DFT results

Formula, Symmetry, Theory, Result
C₃H₅KN₄O₃S, #14, r²SCAN+rVV10, DOS effective mass m*_DOS (holes) 11 m0; effective density of states at the valence band edge at room temperature 8.6e+20 cm^-3; energy spacing of the two uppermost valence bands 0.00 eV
CoMoSeO₆, #18, r²SCAN+U+rVV10, DOS effective mass m*_DOS (holes) 3.6 m0; effective density of states at the valence band edge at room temperature 1.7e+20 cm^-3; energy separation to the next valence band of the same spin 0.42 eV
CoSI, C2/m, r²SCAN+rVV10, DOS effective mass m*_DOS (holes) 5.0 m0; effective density of states at the valence band edge at room temperature 2.8e+20 cm^-3; energy spacing of the two uppermost valence bands 0.15 eV